Simulation summary

When monoclinic Lu₂O₂(O₂) (space group C2/m, no. 12) is calculated with r2SCAN meta-GGA, the shear modulus is 78 GPa and the Young's modulus is 203 GPa. We ran r2SCAN meta-GGA on Ni2Ge (space group P63/mmc) and found that its shear modulus is 51.3 GPa, its Young's modulus is 142 GPa, its Poisson ratio is 0.38, its density is 9.14 g/cm³, its hydrostatic bulk modulus is 196 GPa and its universal anisotropy index is 0.99. We ran r2SCAN meta-GGA on Bi3InMo2O12 (space group C2/c) and found that its shear modulus is 36.1 GPa, its Young's modulus is 91.7 GPa, its Poisson ratio is 0.27, its density is 7.27 g/cm³, its hydrostatic bulk modulus is 63.2 GPa and its universal anisotropy index is 0.53. When cubic ScHf₃Pt₄Sn₄ (space group P4̄3m, no. 215) is calculated with r2SCAN meta-GGA, the shear modulus is 59 GPa and the Young's modulus is 155 GPa.